| crystal | space group | theory | vib. free energy (50 K) [meV per atom] | vib. free energy (100 K) [meV per atom] | vib. free energy (200 K) [meV per atom] | vib. free energy (298 K) [meV per atom] | vib. free energy (600 K) [meV per atom] | vib. free energy (1000 K) [meV per atom] |
|---|---|---|---|---|---|---|---|---|
| tetragonal Ca₂Mg₂As₂O | I4/mmm, #139 | r2SCAN meta-GGA | 41 | 39 | 25 | 2 | -112 | -321 |
| trigonal MgZrCl₆ | P3̄1c, #163 | r2SCAN+rVV10 | 34 | 30 | 11 | -18 | -151 | -385 |
| tetragonal CuHg₂GaS₄ | I4̄, #82 | r2SCAN meta-GGA | 32 | 26 | 3 | -30 | -174 | -424 |
| anorpiment (As₂S₃) | - | r2SCAN+rVV10 | 38 | 33 | 14 | -14 | -144 | -374 |
| cubic CrGe | P2₁3, #198 | r2SCAN meta-GGA | 32 | 29 | 12 | -16 | -145 | -375 |
| cubic BaBiF₇ | Pa3̄, #205 | r2SCAN meta-GGA | 47 | 44 | 29 | 5 | -109 | -317 |
| tetragonal MgAs₂ | I4₁22, #98 | r2SCAN meta-GGA | 33 | 29 | 10 | -19 | -150 | -384 |
| tetragonal AgIn₅S₈ | P4̄2m, #111 | r2SCAN+rVV10 | 34 | 29 | 8 | -23 | -160 | -400 |
| tetragonal GeO₂ | I4̄m2, #119 | r2SCAN meta-GGA | 79 | 77 | 67 | 51 | -33 | -198 |
| BaEu2ZnO5 | Pnma | r2SCAN meta-GGA | 46 | 44 | 30 | 7 | -104 | -309 |
| triclinic CuZrF₆ | P1̄, #2 | r2SCAN meta-GGA | 49 | 46 | 31 | 8 | -103 | -308 |
| tetragonal Sr₅B₄TeO₁₄ | P4/mnc, #128 | r2SCAN meta-GGA | 85 | 83 | 72 | 55 | -31 | -197 |
| Ni3P | Cmcm | r2SCAN meta-GGA | 44 | 42 | 30 | 8 | -101 | -302 |
| cubic CsNi₂F₆ | Fd3̄m, #227 | r2SCAN+U | 45 | 42 | 27 | 3 | -112 | -322 |
| cubic TiMnIrSi | F4̄3m, #216 | r2SCAN meta-GGA | 47 | 45 | 34 | 14 | -88 | -281 |
| orthorhombic MnMoTeO₆ | P2₁2₁2, #18 | r2SCAN+U+rVV10 | 66 | 64 | 53 | 34 | -61 | -240 |
| rhombohedral MgZnO₂ | R3̄m, #166 | r2SCAN meta-GGA | 62 | 61 | 54 | 39 | -45 | -211 |
| Nb₂CP MAX phase | - | r2SCAN meta-GGA | 60 | 58 | 50 | 33 | -56 | -231 |
| Ba2AlGeP | P21/m | r2SCAN+rVV10 | 27 | 22 | -3 | -38 | -188 | -447 |